crystal & symmetry & functional & remark & result \\
\hline
Mo$_3$TiTe$_8$ & C2/m & rev-vdW-DF2 & - & unit cell volume (Z = 2) 621.3 Å³ \\
lithium zinc thiophosphate & I-4 & r2SCAN & - & unit cell volume 298.8 Å³; number of atoms in the cell 14 \\
Au6Ag5Ge & Immm & PBEsol & - & unit cell volume (24 atoms) 404.9 Å³ \\
tetragonal Sr$_2$ZnMoO$_6$ & - & r2SCAN+rVV10 & - & unit cell volume (Z = 2) 245.6 Å³; volume per atom 12.28 Å³ \\
AlGeO$_3$ & P6$_3$/mcm & HSE06 & - & unit cell volume 233.0 Å³; number of atoms in the cell 20 \\
V$_2$MnCo$_3$Si$_2$ & Pn-3m & r2SCAN & - & unit cell volume 177.8 Å³; number of atoms in the cell 16 \\
KSbTeO$_6$ & Imma & HSE06 & - & unit cell volume (Z = 4) 520.6 Å³ \\
VPdSi & Pnma & r2SCAN & doubtful & unit cell volume 167.1 Å³; number of formula units Z 4 \\
Sb2Te3 & Pnma & r2SCAN+D3(BJ) & - & unit cell volume 670.3 Å³; number of atoms in the cell 20; volume per atom 33.52 Å³ \\
BaSrW$_2$O$_8$ & I-4 & PET-OMAD-S (machine-learned potential) & - & unit cell volume 371.8 Å³; number of formula units Z 2 \\
V$_3$Al & Pm-3n & optB86b-vdW & - & unit cell volume 108.8 Å³; number of formula units Z 2 \\
Na$_3$Mn$_3$Ge$_2$Te$_8$ & R-3m & r2SCAN & - & unit cell volume (hexagonal axes) 1401 Å³; number of atoms in the cell 48 \\
VCrGeC & P-3m1 & r2SCAN & - & unit cell volume 95.12 Å³; number of formula units Z 2 \\
GaAlAs$_2$ & P2/m & LDA & - & unit cell volume (8 atoms) 182.5 Å³; volume per atom 22.81 Å³ \\
MgCd$_2$P$_2$ & P-3m1 & r2SCAN+rVV10 & - & unit cell volume (5 atoms) 101.7 Å³ \\
ZrRh$_6$Al & P4/mmm & r2SCAN & - & unit cell volume 115.9 Å³; number of atoms in the cell 8 \\
copper aluminum disulfide & Cmmm & HSE06+D3 & - & unit cell volume (Z = 4) 302.4 Å³; volume per atom 18.90 Å³ \\
CuAlTe2 & I-42d & PET-OMAD-S (machine-learned potential) & - & unit cell volume (Z = 4) 431.6 Å³; volume per atom 26.97 Å³ \\
Ag$_8$SbP$_2$ & C2/m & r2SCAN & - & unit cell volume 416.1 Å³; number of formula units Z 2 \\
LaZrIn$_6$ & P4/mmm & r2SCAN & - & unit cell volume (Z = 1) 197.0 Å³ \\
NiTh2N3 & Immm & r2SCAN & - & unit cell volume 170.9 Å³; number of formula units Z 2 \\
La$_6$Ni$_{23}$ & Fm-3m & r2SCAN & - & unit cell volume 1708 Å³; number of atoms in the cell 116 \\
Ta$_4$BTe$_8$ & Pbam & r2SCAN+rVV10 & - & unit cell volume 683.5 Å³; number of atoms in the cell 26 \\
BaNbSbO$_6$ & P312 & r2SCAN & - & unit cell volume (Z = 1) 142.1 Å³ \\
InGaO$_3$ & C2/c & PBEsol & - & unit cell volume 494.2 Å³; number of formula units Z 8 \\
CdHg$_2$S$_3$ & P3m1 & MACE-MPA-0 (machine-learned potential) & - & unit cell volume 161.2 Å³; number of atoms in the cell 6 \\
NbW & Cmmm & LDA & - & unit cell volume 64.65 Å³; number of formula units Z 2 \\
SrMg$_2$O$_3$ & Immm & rigid-ion Morse (force field) & - & unit cell volume 149.4 Å³; number of formula units Z 2; volume per atom 12.45 Å³ \\
InGaPAs & Pmm2 & PBEsol & - & unit cell volume 95.84 Å³; number of formula units Z 1 \\
Sc$_2$InAl$_2$N$_5$ & C2/c & r2SCAN & - & unit cell volume 420.4 Å³; number of formula units Z 4 \\
MoP$_{4}$Ta$_{2}$W & Pmm2, orthorhombic & PBEsol & - & unit cell volume 118.6 Å³; number of formula units Z 1; volume per atom 14.82 Å³ \\
KNaGe$_2$Br$_6$ & C2/c & r2SCAN+rVV10 & - & unit cell volume 1225 Å³; number of formula units Z 4; volume per atom 30.62 Å³ \\